Computed values

Within r2SCAN+rVV10, In31TcTe16S32 in P1 is found to have a magnetic moment of 0.00 μB per formula unit. I₂O₂SbY in Cm, #8 was studied in r2SCAN+rVV10, where its magnetic moment per formula unit equals 0.00 μB.